First-principles data

Q: What does PBEsol give for tetragonal Hg5SeTe4 in I-4?
A: The unit cell volume is 665.5 Å³ and the number of formula units Z is 2.